First-principles data

HSEsol predicts that NiBi2 (space group C2/m) has a volume of the conventional unit cell of 272.0 Å³ and a number of formula units Z of 4.
MACE-MPA-0+D3(BJ) (machine-learned potential) predicts that Pb2ZrSnO6 (space group R3m) has a volume of the conventional unit cell (hexagonal axes) of 434.7 Å³ and a number of atoms in the cell of 30.
r²SCAN gives RuZn2Al6 (space group P-62m) a volume of the conventional unit cell of 136.3 Å³ and a number of atoms in the cell of 9.
r2SCAN+D3(BJ) gives CaY2O2 (space group I4/mmm) a volume of the conventional unit cell (Z = 2) of 259.6 Å³.